Simulation summary

[DFT (r2SCAN)] La2Cu2O2TeS [P4mm]: Vzz(Cu) = -1.35 ×10²¹ V/m², ηQ(Cu) = 0.85, unsigned quadrupole coupling constant (QCC) of Cu = 7.17 MHz, Cu NQR frequency ν_NQR (highest line) = 4.00 MHz, Vzz(O) = 0.64 ×10²¹ V/m², ηQ(O) = 0.76
[r2SCAN+rVV10] AgAu2AlTe4 [I-42m]: Vzz(Ag) = 1.25 ×10²¹ V/m², ηQ(Ag) = 0.00, Vzz(Al) = -0.20 ×10²¹ V/m², ηQ(Al) = 0.00, unsigned quadrupole coupling constant (QCC) of Al = 0.708 MHz, Al NQR frequency ν_NQR (highest line) = 0.212 MHz
[r2SCAN+U] MgCrF6 [P312]: Vzz(Mg) = -0.33 ×10²¹ V/m², ηQ(Mg) = 0.00, unsigned quadrupole coupling constant (QCC) of Mg = 1.57 MHz, Mg NQR frequency ν_NQR (highest line) = 0.470 MHz, Vzz(Cr) = 10.3 ×10²¹ V/m², ηQ(Cr) = 0.00
[r2SCAN+rVV10] TlSe-type In0.5Ga0.5Se: Vzz(In) = -22.4 ×10²¹ V/m², ηQ(In) = 0.00, unsigned quadrupole coupling constant (QCC) of In = 417 MHz, In NQR frequency ν_NQR (highest line) = 69.6 MHz, Vzz(Ga) = -0.26 ×10²¹ V/m², ηQ(Ga) = 0.00
[DFT (r2SCAN)] intermetallic Hf3Nb2Ga3 [No. 193]: Vzz(Hf) = -12.9 ×10²¹ V/m², ηQ(Hf) = 0.45, unsigned quadrupole coupling constant (QCC) of Hf = 1055 MHz, Hf NQR frequency ν_NQR (highest line) = 221 MHz, Vzz(Nb) = -3.43 ×10²¹ V/m², ηQ(Nb) = 0.00
[r2SCAN+rVV10] ytterbium aluminum chloride (YbAl2Cl8) [No. 142]: Vzz(Yb) = 9.72 ×10²¹ V/m², ηQ(Yb) = 0.00, Vzz(Al) = -1.06 ×10²¹ V/m², ηQ(Al) = 0.50, unsigned quadrupole coupling constant (QCC) of Al = 3.75 MHz, Al NQR frequency ν_NQR (highest line) = 1.08 MHz
[DFT (r2SCAN)] Ba2CaB6O12 [No. 148]: Vzz(Ba) = 9.74 ×10²¹ V/m², ηQ(Ba) = 0.00, unsigned quadrupole coupling constant (QCC) of Ba = 55.6 MHz, Ba NQR frequency ν_NQR (highest line) = 27.8 MHz, Vzz(Ca) = -2.81 ×10²¹ V/m², ηQ(Ca) = 0.00
[r2SCAN+rVV10] C10H10Br2CdN2 [No. 58]: Vzz(Br) = -13.2 ×10²¹ V/m², ηQ(Br) = 0.06, unsigned quadrupole coupling constant (QCC) of Br = 98.2 MHz, Br NQR frequency ν_NQR (highest line) = 49.1 MHz
[DFT (r2SCAN)] intermetallic MnCu4Au [No. 47]: Vzz(Mn) = -1.30 ×10²¹ V/m², unsigned quadrupole coupling constant (QCC) of Mn = 10.4 MHz, Mn NQR frequency ν_NQR (highest line) = 3.10 MHz
[DFT (r2SCAN)] lanthanum iron germanide (La15FeGe9) [No. 186]: Vzz(Fe) = -7.48 ×10²¹ V/m², ηQ(Fe) = 0.00
[DFT (r2SCAN)] AgInW2O8 [P2/c]: Vzz(W) = 15.0 ×10²¹ V/m², ηQ(W) = 0.86
[DFT (r2SCAN)] Ag3(NO3)2(SCN) [No. 2]: Vzz(C) = -2.96 ×10²¹ V/m², ηQ(C) = 0.22, Vzz(S) = 19.6 ×10²¹ V/m², ηQ(S) = 0.35, unsigned quadrupole coupling constant (QCC) of S = 33.0 MHz, S NQR frequency ν_NQR (highest line) = 16.8 MHz
[DFT (r2SCAN)] intermetallic Ba2MgZn2 [No. 15]: Vzz(Ba) = 6.68 ×10²¹ V/m², ηQ(Ba) = 0.38, unsigned quadrupole coupling constant (QCC) of Ba = 38.1 MHz, Ba NQR frequency ν_NQR (highest line) = 19.5 MHz, Vzz(Mg) = 0.45 ×10²¹ V/m², ηQ(Mg) = 0.81
[DFT (r2SCAN)] yttrium silver chloride (YAg5Cl8) [No. 82]: Vzz(Y) = 6.57 ×10²¹ V/m², ηQ(Y) = 0.00
[DFT (r2SCAN)] Ni2RhCu2 [C2/m]: Vzz(Ni) = -1.94 ×10²¹ V/m², ηQ(Ni) = 0.32, unsigned quadrupole coupling constant (QCC) of Ni = 7.60 MHz, Ni NQR frequency ν_NQR (highest line) = 3.86 MHz, Vzz(Rh) = 2.28 ×10²¹ V/m², ηQ(Rh) = 0.81
[DFT (r2SCAN)] intermetallic Nb3Mn8Al [No. 8]: Vzz(Al) = 0.95 ×10²¹ V/m², ηQ(Al) = 0.98, unsigned quadrupole coupling constant (QCC) of Al = 3.35 MHz, Al NQR frequency ν_NQR (highest line) = 0.890 MHz
[DFT (r2SCAN)] intermetallic CaZn5Al7 [No. 44]: Vzz(Ca) = -0.62 ×10²¹ V/m², ηQ(Ca) = 0.98, unsigned quadrupole coupling constant (QCC) of Ca = 0.614 MHz, Ca NQR frequency ν_NQR (highest line) = 0.118 MHz
[DFT (r2SCAN)] beta-MgAgSb: Vzz(Sb) = 6.14 ×10²¹ V/m², ηQ(Sb) = 0.00, unsigned quadrupole coupling constant (QCC) of Sb = 80.7 MHz, Sb NQR frequency ν_NQR (highest line) = 24.2 MHz
[DFT (r2SCAN)] Cs2TeOF4 [No. 63]: Vzz(Te) = -82.1 ×10²¹ V/m², ηQ(Te) = 0.01, Vzz(O) = 12.7 ×10²¹ V/m², ηQ(O) = 0.06, unsigned quadrupole coupling constant (QCC) of O = 7.88 MHz, O NQR frequency ν_NQR (highest line) = 2.36 MHz
[DFT (r2SCAN)] K3YAs2O6 [P-3m1]: Vzz(Y) = -0.35 ×10²¹ V/m², ηQ(Y) = 0.00, Vzz(As) = -24.5 ×10²¹ V/m², ηQ(As) = 0.00, unsigned quadrupole coupling constant (QCC) of As = 185 MHz, As NQR frequency ν_NQR (highest line) = 92.3 MHz
[r2SCAN+rVV10] La4GeTeSe2 [P2/m]: Vzz(Ge) = -0.83 ×10²¹ V/m², ηQ(Ge) = 0.61, unsigned quadrupole coupling constant (QCC) of Ge = 3.96 MHz, Ge NQR frequency ν_NQR (highest line) = 0.639 MHz, Vzz(Te) = -2.58 ×10²¹ V/m², ηQ(Te) = 0.83
[DFT (r2SCAN)] intermetallic SrSc2Mg9 [No. 166]: Vzz(Sc) = 0.98 ×10²¹ V/m², ηQ(Sc) = 0.00, unsigned quadrupole coupling constant (QCC) of Sc = 5.20 MHz, Sc NQR frequency ν_NQR (highest line) = 1.11 MHz
[DFT (r2SCAN)] RbNa2AsO4 [I-42m]: Vzz(O) = 12.1 ×10²¹ V/m², ηQ(O) = 0.04, unsigned quadrupole coupling constant (QCC) of O = 7.50 MHz, O NQR frequency ν_NQR (highest line) = 2.25 MHz
[r2SCAN+rVV10] calcium yttrium telluride (CaY6Te8) [No. 225]: Vzz(Ca) = 0.00 ×10²¹ V/m², Vzz(Y) = -0.87 ×10²¹ V/m², ηQ(Y) = 0.76
[r2SCAN+rVV10] copper gold telluride (CuAuTe) [No. 12]: Vzz(Cu) = -1.37 ×10²¹ V/m², ηQ(Cu) = 0.34, unsigned quadrupole coupling constant (QCC) of Cu = 7.30 MHz, Cu NQR frequency ν_NQR (highest line) = 3.72 MHz, Vzz(Te) = -15.2 ×10²¹ V/m², ηQ(Te) = 0.54
[r2SCAN+rVV10] Cs2Cd2Po2S [No. 12]: Vzz(Po) = -30.6 ×10²¹ V/m², ηQ(Po) = 0.59, Vzz(S) = 13.6 ×10²¹ V/m², ηQ(S) = 0.07, unsigned quadrupole coupling constant (QCC) of S = 22.8 MHz, S NQR frequency ν_NQR (highest line) = 11.4 MHz
[r2SCAN+rVV10] RbCeTeSe [R3m]: Vzz(Rb) = -3.31 ×10²¹ V/m², ηQ(Rb) = 0.00, unsigned quadrupole coupling constant (QCC) of Rb = 10.7 MHz, Rb NQR frequency ν_NQR (highest line) = 5.34 MHz, Vzz(Te) = 1.65 ×10²¹ V/m², ηQ(Te) = 0.02
[r2SCAN+rVV10] C10H12N2O10S2Zn [P21/c]: Vzz(N) = -3.15 ×10²¹ V/m², ηQ(N) = 0.80, unsigned quadrupole coupling constant (QCC) of N = 1.56 MHz, N NQR frequency ν_NQR (highest line) = 1.48 MHz, Vzz(Zn) = 3.35 ×10²¹ V/m², ηQ(Zn) = 0.31
[DFT (r2SCAN)] intermetallic La2Rh2Ag [No. 71]: Vzz(La) = 6.66 ×10²¹ V/m², ηQ(La) = 0.65, unsigned quadrupole coupling constant (QCC) of La = 33.1 MHz, La NQR frequency ν_NQR (highest line) = 6.78 MHz, Vzz(Rh) = 14.4 ×10²¹ V/m², ηQ(Rh) = 0.30
[r2SCAN+U] BaFe(PO4)(OH) [No. 19]: Vzz(Ba) = -7.93 ×10²¹ V/m², ηQ(Ba) = 0.37, unsigned quadrupole coupling constant (QCC) of Ba = 45.3 MHz, Ba NQR frequency ν_NQR (highest line) = 23.1 MHz, Vzz(Fe) = 9.21 ×10²¹ V/m², ηQ(Fe) = 0.85
[r2SCAN+U] CuSO4 [No. 112]: Vzz(Cu) = -20.8 ×10²¹ V/m², ηQ(Cu) = 0.00, unsigned quadrupole coupling constant (QCC) of Cu = 111 MHz, Cu NQR frequency ν_NQR (highest line) = 55.3 MHz, Vzz(S) = 1.97 ×10²¹ V/m², ηQ(S) = 0.36
[r2SCAN+rVV10] silver gold fluoride (AgAu2F12) [No. 2]: Vzz(Ag) = -22.2 ×10²¹ V/m², ηQ(Ag) = 0.32